1. Ba2BiFeS5 in Pnma: r2SCANh cell volume (Z = 4) 979.6 Å³
2. Mg3Mn2O7 in Cmc21: PBE+U volume of the conventional unit cell (Z = 4) 470.9 Å³
3. Fe4Co in P-3m1: MEAM (force field) unit cell volume 116.3 Å³, number of formula units Z 2
4. Zn4SnSiO8 in F-43m: PBE+D3(BJ) conventional cell volume 607.3 Å³, number of atoms in the cell 56
5. CoAlCl6 in C2/m: r2SCAN+rVV10 unit-cell volume 669.1 Å³, number of formula units Z 4, volume per atom 20.91 Å³
6. Y2C3 in I-43d: GGA-PBEsol unit cell volume 540.6 Å³, number of formula units Z 8, volume per atom 13.52 Å³
7. Hg2ZnCdS4 in Cm: GGA-PBEsol volume of the conventional unit cell 377.7 Å³, number of atoms in the cell 16
8. alpha-PdSn2: r²SCAN conventional cell volume (48 atoms) 1048 Å³
9. HfVBr6 in P-31m: r2SCAN+D3(BJ) cell volume V 241.2 Å³, number of atoms in the cell 8
10. Ni2Rh9Ir in P4/mmm: r²SCAN volume of the unit cell (12 atoms) 160.3 Å³
11. La2W2O9 in I2_13: r²SCAN unit cell volume 676.5 Å³, number of atoms in the cell 52
12. PdPb2 in I4/mcm: optB86b-vdW volume of the conventional unit cell (Z = 4) 283.1 Å³, volume per atom 23.59 Å³